Computed values

r²SCAN run on orthorhombic PdYSi (Pmmn, #59) finished: volume = 18.8 Å³ per atom
r2SCAN+U run on triclinic WMn2CoO6 (P-1, #2) finished: net moment = 0.00 μB per atom
PBEsol run on TaNb2N3 (Amm2) finished: density of states within about 0.2 eV of the Fermi level = 0.099 states/eV per atom
r²SCAN run on Sc2Pt2Al3Ge (Cm) finished: mean Bader basin volume (Sc) = 11.5 Å³, mean Bader basin volume (Pt) = 31.7 Å³, mean Bader basin volume (Al) = 9.9 Å³, mean Bader basin volume (Ge) = 20.5 Å³
r2SCAN+rVV10 with HSE06 band edges run on monolayer BiOI on In(001) (remark: this method failed a lab check: a barrier's change between two contacts, against spectra) finished: hole barrier = 2.49 eV
r²SCAN run on cubic MoGe (P213, #198) finished: elastic constant (C11) = 361 GPa, elastic constant (C12) = 121 GPa, elastic constant (C44) = 112 GPa
r2SCAN+rVV10 run on defect chalcopyrite In2ZnTe4 finished: energy above hull = 0.0 meV/atom, cohesive energy = 2.90 eV/atom, density = 5.72 g/cm³, formation energy with spin-orbit coupling = -0.467 eV/atom [measured: density = 5.83 g/cm³ (defect chalcopyrite)]
r2SCAN+rVV10 run on monoclinic SnTl2TeSe (P21/m, #11) finished: interband ε2 (0.5 eV) = 0.69, interband ε2 (0.75 eV) = 1.7, interband ε2 (1 eV) = 2.0, interband ε2 (1.25 eV) = 2.4, interband ε2 (1.5 eV) = 3.7, interband ε2 (2 eV) = 12
r²SCAN run on orthorhombic Ga2InAg3 (Pmmn, #59) finished: width of hyperbolic range = 0.00 eV, mean interband ε2 from 800 to 2500 nm = 50
r2SCAN+rVV10 run on tetragonal BiSrSe2F (P4/nmm, #129) finished: electron mass (in the ab plane) = 0.12 m_e, electron mass (along c) = 14 m_e
r²SCAN run on tetragonal AuVTi (P4/nmm, #129) finished: field gradient Vzz (Ti) = 0.59 ×10²¹ V/m², field gradient's asymmetry (Ti) = 0.00, quadrupole coupling size (Ti) = 3.49 MHz, highest NQR line (Ti) = 0.749 MHz, field gradient Vzz (V) = 0.70 ×10²¹ V/m², field gradient's asymmetry (V) = 0.00
r²SCAN run on rhombohedral Fe9Hf2Sc (R-3m, #166), +1.5% (0001) biaxial strain finished: density of states within about 0.4 eV of the Fermi level = 0.541 states/eV per atom, spin polarisation near the Fermi level = -15.42 %, largest spin moment on one atom = 2.502 μB
r2SCAN+U run on BaSrCoUO6 (P42/n) finished: density = 7.16 g/cm³, energy above competing phases = 17 meV/atom
r²SCAN run on tetragonal Ag2MgBa3 (P4/mmm, #123) finished: wavelength (dip in reflectance) = 680 nm, reflectance (dip in reflectance) = 29 %
r²SCAN run on monoclinic SnBa2OF6 (Cc, #9) finished: calculated least direct gap = 5.03 eV, calculated band gap with spin-orbit coupling = 4.92 eV
r2SCAN, harmonic run on monoclinic SnHgCu2Te3S (Cm, #8) finished: top of the phonon spectrum by r2SCAN = 295 cm⁻¹, lowest phonon among the waves that double the cell (negative if imaginary) by r2SCAN = 26 cm⁻¹, ratio of the lowest phonon gap's upper edge to its lower (1 if there is no gap) by r2SCAN = 1.08, root-mean-square displacement of Cu along one axis at 0 K by r2SCAN = 0.0546 Å, mean frequency of Cu's vibrations by r2SCAN = 114 cm⁻¹, mean force constant of Cu by r2SCAN = 58 N/m
HSE06 run on ZnO (F-43m), (110) surface, ending in ZnO over ZnO, from the bulk band edges finished: surface electron affinity = 4.55 eV [measured: ZnO (phase not stated): surface electron affinity = 4.1 eV (from conduction band level)]
r2SCAN with HSE06 band edges run on rhombohedral AlGaP2 (R3m, #160), Mg(Al) defect finished: transition level above valence band (0/-1) = 0.07 eV, transition level below conduction band (0/-1) = 2.19 eV
HSE06 run on tetragonal Cu2SrGeSe4 (I-42m, #121) finished: calculated smallest direct gap = 1.012 eV
r2SCAN+rVV10 run on Ba2CuSb2 (C2/m) finished: reflectance (450 nm) = 39 %, reflectance (550 nm) = 42 %, reflectance (633 nm) = 42 %, reflectance (650 nm) = 42 %
r2SCAN+rVV10 run on hexagonal AmI3, temperature: 300 K finished: cubic forces at classical thermal displacements percent of harmonic = 25, four phonon percent of heat carrying phonons scattering = 21, tunnelling percent of conductivity = 17
r2SCAN+rVV10 run on InGa3S4 (Cmce), (001) surface finished: surface energy = 0.13 J/m²
HSE06 run on Ca3CeNp2P6 (C2/m) finished: calculated least direct gap = 1.09 eV
r2SCAN+rVV10 run on monoclinic UCaSr2As4 (P2/m, #10) finished: energy of formation = -1.22 eV per atom
r2SCAN+rVV10 run on rhombohedral U2SbTe (R-3m, #166) finished: shear modulus = 30 GPa, Young's modulus = 76 GPa
HSE06 run on ZB InAs, Zn(i) defect finished: transition level above valence band (+2/+1) = 0.41 eV, transition level below conduction band (+2/+1) = 0.01 eV, transition level above valence band (+1/0) = 0.43 eV, transition level below conduction band (+1/0) = 0.00 eV
r2SCAN with HSE06 band edges run on monoclinic WCaSr2O6 (P21/c, #14), Sr(Ca) defect, optimal growth conditions for forming the defect (remark: further charges may be stable) finished: formation energy with Fermi level at valence band top (charge +2) = -1.21 eV, formation energy with Fermi level at valence band top (charge +1) = -0.75 eV, formation energy with Fermi level at valence band top (charge 0) = 0.28 eV
r²SCAN run on tetragonal Ti2Sb (I4/mmm, #139) finished: net moment = 0.00 μB per atom
r2SCAN+U run on orthorhombic NiZnF4 (Cmmm, #65) finished: quadrupole coupling size (Ni) = 4.63 MHz, highest NQR line (Ni) = 2.35 MHz
r2SCAN+D3(BJ)-ATM run on orthorhombic Y2Ba2O5 (Ima2, #46) finished: volume = 18.4 Å³ per atom
HSE06 run on double perovskite CuSr2TeO6, (001) slab, top layer a half-occupied layer of Sr, then O, from the bulk band edges finished: surface ionization energy = 4.52 eV
r²SCAN run on orthorhombic ScLiGeO4 (Pnma, #62) finished: electron mass (along a) = 0.60 m_e, electron mass (along b) = 0.63 m_e, electron mass (along c) = 0.80 m_e